Calculated properties

| crystal | space group | case | functional | electron work function [eV] |
|---|---|---|---|---|
| MgNiSi | Pnma, no. 62 | (010) surface, 5.9 Å film | PBEsol | 4.28 |
| Fe2Pd3Au | P4/mmm | (100) surface, ending in half a plane of Fe2Au over 3 Pd | r2SCAN | 4.52 |
| CaFePN | P4/nmm, no. 129 | (101) surface, terminated by Ca over Fe | r2SCAN | 2.10 |
| ScTiCu4 | P4/mmm, no. 123 | (001) surface, terminated by Cu over Cu and Ti | r2SCAN | 3.67 |